Calculated properties

At the r2SCAN+rVV10 shifted to the HSE06 gap level, triclinic C$_{14}$H$_{10}$ClN$_3$O$_4$ (space group #2) shows a refractive index for 589 nm light polarised at an angle of 34° to the b-axis of 1.56, a real part of the refractive index at 589 nm with the electric field 50° off the a axis of 2.00 and a principal refractive index at 589 nm (axis inclined 43° to c) of 2.34.